When C2HgN2Se2 (Cmce) is calculated with rev-vdW-DF2, the V/N is 22 A^3/atom.

We ran MACE-MPA-0 (machine-learned potential) on AgAuGeMgS4 (I-4) and found that its V/N is 23 A^3/atom.

We ran r2SCAN on As4Ni4Ti3 (Pm) and found that its V/N is 14 A^3/atom.

We ran LDA on Lu2O6TiZn (R-3) and found that its V/N is 11 A^3/atom.